DFT results

r2SCAN+rVV10 gives Ba$_{2}$SrLa$_{5}$Ga$_{12}$ [Pmm2, #25] a net magnetic moment per formula unit of 0.00 μB.
r2SCAN predicts that CuAuSn$_{2}$ [P$\bar{3}$m1, #164] has a net magnetic moment per formula unit of 0.00 μB.
r2SCAN gives CdAu₂Ce [Fm-3m] a net magnetic moment per formula unit of 1.17 μB.
PBEsol predicts that Cu$_{7}$Ge$_{2}$ [P$\bar{6}$2m, #189] has a net magnetic moment per formula unit of 0.00 μB.
r2SCAN+rVV10 predicts that Mg$_{2}$CdZn$_{2}$Se$_{5}$ [Imm2, #44] has a net magnetic moment per formula unit of 0.00 μB.
r2SCAN+U predicts that MgNiGa4O8 [R3m] has a net magnetic moment per formula unit of 0.00 μB.
HSE06 gives GdV$_{2}$O$_{4}$ [I4$_{1}$/amd, #141] (remark: the magnetic order is undecided) a net magnetic moment per formula unit of 7.0 μB.
r2SCAN+U gives Mn2(CO3)(SO3) [R3] a net magnetic moment per formula unit of 0.00 μB.
PBEsol predicts that HfIrCoIn [F$\bar{4}$3m, #216] (remark: other calculations of this phase find no net moment) has a net magnetic moment per formula unit of 1.01 μB.
r2SCAN+U predicts that Ra2CePtO6 [P-3m1] has a net magnetic moment per formula unit of 0.00 μB.
r2SCAN gives Rb$_{5}$NdO$_{4}$ [Pmmn, #59] (remark: 4f moments left out) a net magnetic moment per formula unit of 0.00 μB.
r2SCAN+rVV10 predicts that CsCl-type cesium iodide has a net magnetic moment per formula unit of 0.00 μB.